r2SCAN run on a-Si0.51Ca0.49O0.85N0.44 (remark: a learned potential made the glass) finished: dielectric constant κ (static) = 10.921
r2SCAN run on amorphous Hf61Ta17Zr17Pb5 oxide (remark: a learned potential made the glass) finished: dielectric constant κ (static) = 20.0
r2SCAN run on a-(ZnO)0.788(In2O3)0.212 (remark: a learned potential made the glass) finished: dielectric constant κ (static) = 13.991
r2SCAN run on a-(In2O3)0.341(ZnO)0.45(Ga2O3)0.209 (remark: a learned potential made the glass) finished: dielectric constant κ (static) = 13.795
r2SCAN run on a-(Nb2O5)0.408(Ta2O5)0.258(ZrO2)0.333 (remark: a learned potential made the glass) finished: dielectric constant κ (static) = 19.778
r2SCAN run on amorphous Ti37Hf32Al31 oxide (remark: a learned potential made the glass) finished: dielectric constant κ (static) = 19.070
r2SCAN run on amorphous B52Si48 oxide (remark: a learned potential made the glass) finished: dielectric constant κ (static) = 3.669
r2SCAN run on a-(Ta2O5)0.389(PbO)0.403(TiO2)0.111(GeO2)0.097 (remark: a learned potential made the glass) finished: dielectric constant κ (static) = 20.352
r2SCAN run on a-(TiO2)0.667(GeO2)0.24(Nb2O5)0.093 (remark: a learned potential made the glass) finished: dielectric constant κ (static) = 19.808
r2SCAN run on amorphous Si62Al15B14Ti9 oxide (remark: a learned potential made the glass) finished: dielectric constant κ (static) = 4.594
r2SCAN run on a-Ge14As15Te5Se66 (remark: a learned potential made the glass) finished: dielectric constant κ (static) = 8.912
r2SCAN run on a-(Ta2O5)0.818(SiO2)0.182 (remark: a learned potential made the glass) finished: dielectric constant κ (static) = 16.181
r2SCAN run on a-(PbO)0.571(Bi2O3)0.242(WO3)0.186 (remark: a learned potential made the glass) finished: dielectric constant κ (static) = 24.208